Compound  Space group  Method  Result
MnNp3S6  Cmc2_1  DFT-r2SCAN  sizes of spin moments (with spin-orbit coupling, Mn) 4.08 μB
WNi2Rh2  C2/m  DFT-r2SCAN  sizes of spin moments (with spin-orbit coupling, Ni) 0.43 μB; sizes of spin moments (with spin-orbit coupling, Rh) 0.20 μB; net spin moment (with spin-orbit coupling) 1.18 μB per formula unit
CsPu2Br6  P-31m  r2SCAN+U  sizes of spin moments (with spin-orbit coupling, Pu) 5.05 μB; net spin moment (with spin-orbit coupling) 10.72 μB per formula unit
Fr2RaZn3F12  R-3m  DFT-r2SCAN  sizes of spin moments (with spin-orbit coupling, Zn) 0.21 μB; net spin moment (with spin-orbit coupling) 1.97 μB per formula unit
Ra2YbNbO6  Fm-3m  DFT-r2SCAN  sizes of spin moments (with spin-orbit coupling, Yb) 0.86 μB; net spin moment (with spin-orbit coupling) 0.91 μB per formula unit
double perovskite La2CoPtO6  -  r2SCAN+U  sizes of spin moments (with spin-orbit coupling, Co) 2.56 μB
Tl2HgMnCl6  C2/m  r2SCAN+U+rVV10  sizes of spin moments (with spin-orbit coupling, Mn) 4.44 μB
Cu3Ir4O12  Im-3  r2SCAN+U  sizes of spin moments (with spin-orbit coupling, Cu) 0.62 μB; sizes of spin moments (with spin-orbit coupling, O) 0.09 μB; net spin moment (with spin-orbit coupling) 3.55 μB per formula unit